| Crystal | Space group | Functional | Calculated energy gap for one spin direction [eV] |
|---|---|---|---|
| Sr$_{2}$(CO$_{3}$)$_{2}$Cl | C2/m, no. 12 | HSE | 7.41 |